First-principles data

- Y3ScC2Se2 (space group P3m1): DFT (r2SCAN) volume of the conventional unit cell 154.6 Å³, number of formula units Z 1
- Li2Te (space group P4/nmm): DFT (r2SCAN) volume of the conventional unit cell (6 atoms) 128.6 Å³, volume per atom 21.44 Å³
- PbBeS2 (space group P3m1): MACE-MPA-0 (machine-learned potential) (remark: doubtful: it relaxed to a cell whose proportions differ from the given one's by over 8%) volume of the conventional unit cell 90.40 Å³, number of formula units Z 1
- CuNb2O6 (space group P42/mnm): DFT (PBEsol) volume of the conventional unit cell 202.5 Å³, number of atoms in the cell 18, volume per atom 11.25 Å³